Ca2SnBi5 [Cmmm, No. 65] was studied in r2SCAN+rVV10, where its elastic constant (C44) equals 15.9 GPa, its elastic constant (C55) equals 16.1 GPa and its elastic constant (C66) equals 17.8 GPa. Within r²SCAN, Sc5ZrIn3 [P6_3/mcm, No. 193] is found to have a magnetic moment of 0.17 μB per atom. Ba3LaRuIrO9 [P63mc] was studied in r²SCAN, where its electrons per atom (filled shells, Ba 5p) equals 5.9, its band centre from the valence band top (filled shells, Ba 5p) equals -12.51 eV, its electrons per atom (filled shells, La 5d) equals 1.3, its band centre from the valence band top (filled shells, La 5d) equals -3.76 eV, its electrons per atom (filled shells, La 4f) equals 0.3 and its band centre from the valence band top (filled shells, La 4f) equals -2.89 eV. Within r2SCAN+rVV10, C28H28N2Ni2O14 [P-1, No. 2] is found to have a field gradient Vzz (N) of -6.74 ×10²¹ V/m², a field gradient's asymmetry (N) of 0.19, a quadrupole coupling size (N) of 3.33 MHz, a highest NQR line (N) of 2.66 MHz, a field gradient Vzz (Ni) of -1.58 ×10²¹ V/m² and a field gradient's asymmetry (Ni) of 0.58. Ag2ZnSnS4 [I-42m, No. 121] was studied in a search for surface states (r2SCAN), where its calculated reach of empty surface states into the gap equals 0.00 eV, its calculated reach of filled surface states into the gap equals 0.00 eV and its calculated part of the gap that surface states fill equals 0.00 eV. Within r2SCAN+rVV10 and r2SCAN, Ba2CaAl2As4 [C2/m] is found to have a strongest infrared line of 263 cm-1, a strongest infrared line's intensity of 618 km/mol, a total infrared intensity of 3187 km/mol and a highest polar longitudinal frequency of 388 cm-1. Within r²SCAN, Cu2ZnSiS3Te [Cm, No. 8] is found to have an electron effective mass of 0.23 electron masses. Within r²SCAN, CaMg7Al5 [Imm2] (remark: metallic, and in good metals electrons carry most of the heat) is found to have a bulk over shear modulus of 1.71, a longitudinal sound speed of 6.59 km/s, a transverse sound speed of 3.77 km/s, a mean sound speed of 4.19 km/s, a Debye temperature of 453 K and a minimum lattice thermal conductivity of 1.0 W/(m K). A carbon dopant on an oxygen site (C_O) in c-In2O3 was studied in PBE0 (remark: at or just beyond a band edge in HSE06), where its transition level above valence band (+2/-1) equals 3.11 eV and its transition level below conduction band (+2/-1) equals 0.19 eV. La2Y2PSbBi2 [P2/m] (-1.2% biaxial strain in the (100) plane) was studied in DFT-LDA, where its density of states within about 0.2 eV of the Fermi level equals 0.169 states/eV per atom, its energy relative to the unstrained cell equals 2.549 meV/atom and its mean in-plane stress, positive in tension equals -1.159 GPa. Within r²SCAN, TiAu6In2 [C2/m, No. 12] is found to have a states at Fermi level with spin-orbit coupling of 0.40 per eV per atom. Within r2SCAN+U, Rb2FeGeO4 [I-4, No. 82] is found to have a bulk modulus of 63 GPa.